{"formula": "CeAgSi2", "sg": "Cmcm", "xc": "r2SCAN", "electrons per atom (filled shells, Ce 5d)": 2.4, "band centre from the Fermi level (filled shells, Ce 5d) [eV]": -2.70, "electrons per atom (filled shells, Ce 4f)": 1.1, "band centre from the Fermi level (filled shells, Ce 4f) [eV]": -0.47, "electrons per atom (filled shells, Ag 4d)": 9.7, "band centre from the Fermi level (filled shells, Ag 4d) [eV]": -5.69}
{"formula": "Ir₃ZnGa₂", "sg": "P4/mmm, No. 123", "xc": "r2SCAN", "electrons per atom (filled shells, Ir 5d)": 8.2, "band centre from the Fermi level (filled shells, Ir 5d) [eV]": -3.08, "electrons per atom (filled shells, Zn 3d)": 10, "band centre from the Fermi level (filled shells, Zn 3d) [eV]": -7.29, "electrons per atom (filled shells, Ga 4s)": 1.0, "band centre from the Fermi level (filled shells, Ga 4s) [eV]": -8.43}
{"formula": "C₁₇H₁₃N₃OS", "sg": "P2₁/m, No. 11", "xc": "r2SCAN+rVV10", "electrons per atom (filled shells, C 2p)": 2.6, "band centre from the valence band top (filled shells, C 2p) [eV]": -5.76, "electrons per atom (filled shells, H 1s)": 0.6, "band centre from the valence band top (filled shells, H 1s) [eV]": -6.17, "electrons per atom (filled shells, O 2p)": 4.0, "band centre from the valence band top (filled shells, O 2p) [eV]": -5.70}
{"formula": "Au₂PdAl", "sg": "P4/mmm, No. 123", "xc": "r2SCAN", "electrons per atom (filled shells, Au 5d)": 9.7, "band centre from the Fermi level (filled shells, Au 5d) [eV]": -5.25, "electrons per atom (filled shells, Pd 4d)": 9.4, "band centre from the Fermi level (filled shells, Pd 4d) [eV]": -3.28, "electrons per atom (filled shells, Al 3p)": 2.2, "band centre from the Fermi level (filled shells, Al 3p) [eV]": -4.71}
{"formula": "CoGa₂Al", "sg": "Cmcm, No. 63", "xc": "r2SCAN", "electrons per atom (filled shells, Co 3d)": 8.0, "band centre from the Fermi level (filled shells, Co 3d) [eV]": -2.12, "electrons per atom (filled shells, Ga 4s)": 1.0, "band centre from the Fermi level (filled shells, Ga 4s) [eV]": -6.86, "electrons per atom (filled shells, Ga 4p)": 2.2, "band centre from the Fermi level (filled shells, Ga 4p) [eV]": -4.52}
{"formula": "KBaY(BO₃)₂", "sg": "R3m, No. 160", "xc": "r2SCAN", "electrons per atom (filled shells, K 3p)": 6.0, "band centre from the valence band top (filled shells, K 3p) [eV]": -12.22, "electrons per atom (filled shells, Ba 5p)": 5.9, "band centre from the valence band top (filled shells, Ba 5p) [eV]": -11.19, "electrons per atom (filled shells, Y 4d)": 1.2, "band centre from the valence band top (filled shells, Y 4d) [eV]": -3.45}
{"formula": "Nb₁₄VGa", "sg": "P4/mmm, No. 123", "xc": "r2SCAN", "electrons per atom (filled shells, Ga 4p)": 2.3, "band centre from the Fermi level (filled shells, Ga 4p) [eV]": -2.71}
{"formula": "K₂NaNpO₅", "sg": "Immm, No. 71", "xc": "r2SCAN", "electrons per atom (filled shells, O 2p)": 4.6, "band centre from the valence band top (filled shells, O 2p) [eV]": -2.13}
{"formula": "PdSn₆Bi₂", "sg": "P-62m, No. 189", "xc": "r2SCAN+rVV10", "electrons per atom (filled shells, Pd 4d)": 9.3, "band centre from the Fermi level (filled shells, Pd 4d) [eV]": -3.84, "electrons per atom (filled shells, Sn 5s)": 1.7, "band centre from the Fermi level (filled shells, Sn 5s) [eV]": -6.60, "electrons per atom (filled shells, Sn 5p)": 2.3, "band centre from the Fermi level (filled shells, Sn 5p) [eV]": -3.28}
{"formula": "C₃₂H₂₆O₂", "sg": "P-1, No. 2", "xc": "r2SCAN+rVV10", "electrons per atom (filled shells, C 2p)": 2.8, "band centre from the valence band top (filled shells, C 2p) [eV]": -5.49, "electrons per atom (filled shells, H 1s)": 0.7, "band centre from the valence band top (filled shells, H 1s) [eV]": -6.42, "electrons per atom (filled shells, O 2p)": 4.1, "band centre from the valence band top (filled shells, O 2p) [eV]": -5.40}
{"formula": "CsErTa₆Cl₁₈", "sg": "P-31c, No. 163", "xc": "r2SCAN+rVV10", "electrons per atom (filled shells, Cs 5p)": 6.0, "band centre from the valence band top (filled shells, Cs 5p) [eV]": -9.10, "electrons per atom (filled shells, Er 5d)": 1.6, "electrons per atom (filled shells, Ta 5d)": 3.5, "band centre from the valence band top (filled shells, Ta 5d) [eV]": -3.39, "electrons per atom (filled shells, Cl 3p)": 5.4}
{"formula": "C₈H₆ClFO₃", "sg": "P2₁, No. 4", "xc": "r2SCAN+rVV10", "electrons per atom (filled shells, C 2p)": 2.5, "band centre from the valence band top (filled shells, C 2p) [eV]": -4.86, "electrons per atom (filled shells, H 1s)": 0.6, "band centre from the valence band top (filled shells, H 1s) [eV]": -6.01, "electrons per atom (filled shells, O 2p)": 4.6, "band centre from the valence band top (filled shells, O 2p) [eV]": -4.27}
{"formula": "Nb₄W₂Ge₃C₃", "sg": "C2/c, No. 15", "xc": "r2SCAN", "electrons per atom (filled shells, Ge 4p)": 2.8, "band centre from the Fermi level (filled shells, Ge 4p) [eV]": -3.62, "electrons per atom (filled shells, C 2p)": 3.2, "band centre from the Fermi level (filled shells, C 2p) [eV]": -5.26}
{"formula": "Li2La3In4", "sg": "C2/m", "xc": "r2SCAN", "electrons per atom (filled shells, In 5p)": 2.2, "band centre from the Fermi level (filled shells, In 5p) [eV]": -1.68}
{"formula": "Bi₃SbTe₆", "sg": "R-3m, No. 166", "xc": "r2SCAN+rVV10", "electrons per atom (filled shells, Bi 6s)": 2.0, "band centre from the valence band top (filled shells, Bi 6s) [eV]": -11.00, "electrons per atom (filled shells, Bi 6p)": 2.6, "electrons per atom (filled shells, Sb 5s)": 1.9, "band centre from the valence band top (filled shells, Sb 5s) [eV]": -8.91, "electrons per atom (filled shells, Sb 5p)": 2.7}
{"formula": "Ca₃Fe₂Ge₃O₁₂", "sg": "Ia-3d, No. 230", "xc": "r2SCAN+U", "electrons per atom (filled shells, O 2p)": 5.2, "band centre from the valence band top (filled shells, O 2p) [eV]": -2.30}